Calculated properties

2H-MoS2, neutral molybdenum-site vacancy (V_Mo), Mo-rich by r²SCAN+rVV10 => E_f 7.33 eV
Ni2Ga3 in #164, neutral nickel-site vacancy (V_Ni), Ni-rich by DFT (r2SCAN) => E_f 0.51 eV
Ra3SnSi3Se in Pnma, neutral Se vacancy, Se-rich by r²SCAN+rVV10 => E_f 4.74 eV
Pd5B2 in #15, neutral palladium-site vacancy (V_Pd), site 8f at 0.21 0.07 0.31, Pd-rich by DFT (r2SCAN) => E_f 1.61 eV
InGaN2 in I-42d, neutral N vacancy, N-rich by DFT (r2SCAN) => E_f 1.51 eV
B3N2As in #156, neutral boron-on-arsenic antisite (B_As) (site 1 of 2), 48-atom cell, from the pure elements by TM (remark: doubtful: it includes the strain energy of another functional's geometry) => E_f -2.86 eV
HfTiNi2Si2 in #160, neutral silicon-site vacancy (V_Si) (4-fold site), 24-atom cell, from the pure elements by AM05 (remark: doubtful: it includes the strain energy of another functional's geometry) => E_f 4.77 eV
CaAl3Ge in #1, neutral aluminum-site vacancy (V_Al) (site 1 of 3), 25-atom cell, from the pure elements by MACE-MPA-0 (machine-learned potential) (remark: doubtful) => E_f 0.23 eV